DFT results

DFT-HSE06 gives P_Se in TeSe5 in No. 5 (site multiplicity 2, Wyckoff letter b, coordinates 0, 0.95, 0.5) a transition level above valence band (+1/-1) of 0.52 eV and a transition level below conduction band (+1/-1) of 0.86 eV.

r²SCAN+rVV10 with HSE06 band edges predicts that Dy_Cd in CdS in No. 186 (Wyckoff position 2a (0, 0, 0)) (remark: 4f levels left out) has a transition level above valence band (+1/0) of 2.15 eV and a transition level below conduction band (+1/0) of 0.03 eV.

DFT-HSE06 gives Be_B in kotoite (Mg3(BO3)2) a transition level above valence band (+1/0) of 0.85 eV, a transition level below conduction band (+1/0) of 6.42 eV, a transition level above valence band (0/-1) of 1.46 eV and a transition level below conduction band (0/-1) of 5.81 eV.

DFT-HSE06 predicts that Y_i in KY3F10 in No. 225 has a transition level above valence band (0/-1) of 9.07 eV and a transition level below conduction band (0/-1) of 0.09 eV.

DFT-HSE06 predicts that Se_i in 2H-MoSe2 (remark: further charges may be stable) has a transition level above valence band (0/-2) of 1.41 eV and a transition level below conduction band (0/-2) of 0.01 eV.

r²SCAN with HSE06 band edges predicts that interstitial H in CdGaON in Pca21 has a transition level above valence band (+1/0) of 1.63 eV and a transition level below conduction band (+1/0) of 0.02 eV.

r²SCAN+rVV10 with HSE06 band edges gives O on Sb's site in MgGeSb2 in I-42d a transition level above valence band (+1/0) of 0.13 eV, a transition level below conduction band (+1/0) of 0.86 eV, a transition level above valence band (0/-1) of 0.22 eV and a transition level below conduction band (0/-1) of 0.77 eV.

DFT-HSE06 predicts that Ni on V's site in Ba2VN3 in Cmce has a transition level above valence band (-1/-2) of 1.73 eV, a transition level below conduction band (-1/-2) of 0.67 eV, a transition level above valence band (-2/-3) of 1.98 eV and a transition level below conduction band (-2/-3) of 0.42 eV.